First-principles data

Calculations on TiRu2O6 (Pnnm) with r²SCAN+U yield a conventional cell volume of 190.3 Å³ and a number of formula units Z of 2.
With r2SCAN, we obtain for HgRb2F5 (C2/c) a volume of the unit cell (32 atoms) of 654.4 Å³.
Calculations on IrS2 (P-1) with r²SCAN+rVV10 yield a unit cell volume (6 atoms) of 106.4 Å³ and a volume per atom of 17.73 Å³.
Calculations on Rh3FeNa2O7 (P63/mmc) with r²SCAN+U yield a conventional cell volume (Z = 2) of 280.5 Å³.
With r2SCAN, we obtain for Ga2Sr3Ge2 (C2/m) a volume of the unit cell (14 atoms) of 388.6 Å³ and a volume per atom of 27.76 Å³.
Calculations on RuSrTeO6 (P312) with PBEsol yield a volume of the unit cell of 126.7 Å³ and a number of atoms in the cell of 9.
Calculations on L12 Pt3Ti (Pm-3m) with MEAM (force field) yield a unit cell volume of 61.34 Å³ and a number of atoms in the cell of 4.
With r2SCAN, we obtain for Rh8Ni12Nb3B6 (Fm-3m) a unit cell volume (116 atoms) of 1293 Å³.
With PBE, we obtain for PbSiC2 (P3m1) a volume of the unit cell (8 atoms) of 115.3 Å³.
Calculations on Ga3AlIn2As6 (C2) with PET-MAD-S 1.6 (machine-learned potential) yield a cell volume V of 590.9 Å³ and a number of formula units Z of 2.
With PBEsol, we obtain for MgGa2Te4 (I422) a volume of the conventional unit cell (Z = 2) of 398.1 Å³.
With r²SCAN+rVV10, we obtain for RbTl2BO3 (P213) a unit cell volume of 523.6 Å³, a number of formula units Z of 4 and a volume per atom of 18.70 Å³.
Calculations on InRb2Br5 (Cmcm) with r²SCAN+rVV10 yield a volume of the unit cell (Z = 4) of 1182 Å³ and a volume per atom of 36.95 Å³.
Calculations on AgLaSrSe3 (Cmcm) with PBEsol yield a unit cell volume (Z = 4) of 636.4 Å³.
Calculations on lanthanum gallium garnet (Ia-3d) with r2SCAN yield a unit cell volume of 2030 Å³, a number of formula units Z of 8 and a volume per atom of 12.69 Å³.
With GFN1-xTB (tight binding), we obtain for Pb5STe4 (I4/mmm) a unit cell volume (20 atoms) of 574.1 Å³.